Ag₃TiTe₄ (#215)
functional: r2SCAN+rVV10
total magnetic moment: 0.00 μB per formula unit

ScFeCo₄Al₂ (#141)
functional: GGA-PBEsol
total spin moment per formula unit: 5.00 μB

K₂NaUI₆ (#225)
functional: HSE
remark: another spin order may be lower
total magnetic moment: 3.0 μB per formula unit

K4CdZnS4 (I-4)
functional: r2SCAN+rVV10
magnetic moment: 0.00 μB/formula unit

SrAs (#189)
functional: r²SCAN
net moment: 0.00 μB/formula unit

CsTa₁₆Si₄Te₁₆ (#89)
functional: r2SCAN+rVV10
magnetic moment: 0.00 μB/formula unit

TlSr₂O₃Cl (#187)
functional: r²SCAN
magnetic moment: 0.00 μB/formula unit

MgGe₂O₅ (#55)
functional: r²SCAN
total magnetic moment per formula unit: 0.00 μB

GaMo4S8 (F-43m)
functional: r2SCAN+D3
magnetic moment: 1.00 μB/formula unit

SrRu2P2 (I4/mmm)
functional: r²SCAN
magnetic moment: 0.00 μB/formula unit

Ni₇CuN₂ (#123)
functional: r²SCAN
remark: another spin order may be lower
magnetic moment: 3.13 μB per formula unit

Fe₄CoPd₅ (#123)
functional: AM05
remark: another spin order may be lower
total magnetic moment: 15.16 μB per formula unit